Calculations on Sb3S4 (space group C2/m) with rev-vdW-DF2 yield a volume per atom of 24 Å³/atom. Calculations on CaSn2O4 (space group Imma) with r2SCAN+rVV10 yield a volume per atom of 15 Å³/atom. Calculations on Nb2Sn (space group I4/mmm) with r2SCAN meta-GGA yield a volume per atom of 19 Å³/atom. Calculations on NiRhPdGa (space group F-43m) (-1% biaxial strain in the (001) plane) with PET-OMat-S (machine-learned potential) yield a volume per atom of 14 Å³/atom.